At the HISS level, HfPdAgAl (F-43m, No. 216) shows a density of states within about 0.2 eV of the Fermi level of 0.278 states/eV per atom, a mean Fermi velocity of 6.852 10⁵ m/s, a shear modulus (Hill average) of 34.55 GPa, a Young's modulus (Hill average) of 96.26 GPa, an elastic constant C11 of 168.2 GPa and an elastic constant C12 of 140.6 GPa.

According to r2SCAN+rVV10, La2NiSb4 (P-4m2, No. 115) has a states at the Fermi level of 0.50 per eV per atom.

At the r2SCAN meta-GGA level, VWMo (Cm, No. 8) shows a volume of 14.9 Å³/atom.

According to r2SCAN meta-GGA, Mn2Fe2IrPtAl2 (P-4m2, No. 115) has an energy of formation of -0.48 eV/atom.

According to r2SCAN+U, Zn2FeTaO6 (P21/m, No. 11) has a nearest neighbours (Ta–O) of 1.96 Å, a nearest neighbours (Zn–O) of 1.98 Å and a nearest neighbours (Fe–O) of 2.02 Å.

At the r2SCAN+rVV10 level, NaSr2LaSe4 (P2/m, No. 10) shows an energy above hull of 25 meV/atom, a cohesive energy of 4.68 eV/atom and a density of 4.65 g/cm³.

At the r2SCAN+rVV10 and r2SCAN level, AgGaGeSe4 (I-4, No. 82) (remark: signs depend on the cell's orientation) shows a piezoelectric strain coefficient (d14) of 4.5 pC/N, a piezoelectric strain coefficient (d15) of -0.4 pC/N, a piezoelectric strain coefficient (d31) of 1.4 pC/N and a piezoelectric strain coefficient (d36) of 3.5 pC/N.

According to DFT (PBEsol), LuRhF6 (R-3, No. 148) has a shear modulus (Hill average) of 21.20 GPa, a Young's modulus (Hill average) of 41.25 GPa, an elastic constant C11 of 36.65 GPa, an elastic constant C12 of -17.11 GPa and an elastic constant C13 of 13.94 GPa.

According to r2SCAN meta-GGA, La2Ni3Ga4Al (P-4m2, No. 115) has a field gradient Vzz (La) of 6.30 ×10²¹ V/m², a field gradient's asymmetry (La) of 0.25, a quadrupole coupling size (La) of 31.4 MHz, a highest NQR line (La) of 6.68 MHz, a field gradient Vzz (Al) of -1.32 ×10²¹ V/m² and a field gradient's asymmetry (Al) of 0.00.

According to r2SCAN+U, Ca3MnO4 (C2/m, No. 12) (temp. 300 K) has a frequency below which heat is carried in 100 nm grains (50%) of 179 cm-1 and a frequency below which heat is carried in 100 nm grains (90%) of 333 cm-1.

At the r2SCAN meta-GGA level, W2Co3Rh3 (Pm) shows a plasma frequency of 2.65 eV, a rms Fermi velocity of 2.44 ×10⁵ m/s, a resistivity times mean free path of 19.6 ×10⁻¹⁶ Ω m², a lowest plasma frequency of 2.26 eV, a highest plasma frequency of 3.06 eV and a resistivity times mean free path along best axis of 14.1 ×10⁻¹⁶ Ω m².

According to r2SCAN meta-GGA, FeAu4 (I4/mmm, No. 139) has a states at Fermi level with spin-orbit coupling of 0.42 per eV per atom.